DFT results

a learned potential (on structures that it relaxed and DFT didn't) gives Zr3Ge2O10 (I41/a) (ion: O, by: vacancy, directions: 1) an E_m(V_O) along the lowest-barrier path (MLIP) of 1.02 eV.